Calculated properties

Within DFT (r2SCAN), NaYb2TaO6 (Pmn2_1) is found to have an energy above the convex hull of 38 meV per atom, an E_coh of 6.16 eV atom⁻¹, a D_calc of 7.95 g cm⁻³ and a spin-orbit-corrected formation energy per atom of -3.168 eV atom⁻¹.